Simulation summary

Q: What does PET-OMat-S (machine-learned potential) give for a neutral Te vacancy (next to 1 Mo and 2 V) in Mo3VS4Te4 (Imm2) (24-atom cell, from the pure elements) (remark: doubtful: it includes the strain energy of another functional's geometry)?
A: The formation energy E_f is 1.94 eV.